First-principles data

triclinic C14H14ClN [P-1] | r2SCAN+rVV10 | V/N 9.0 Å^3/atom
Zn2InNO2 [Cmc21] | PBEsol+U | V/N 12.2 Å^3/atom
Ba2AlNbO6 [Fm-3m], -2.4% uniaxial strain along [111] | DFT (PBEsol) | V/N 12.3 Å^3/atom
cubic Ru3Ta [Pm-3m] | PET-OMat-S (machine-learned potential) | V/N 14.8 Å^3/atom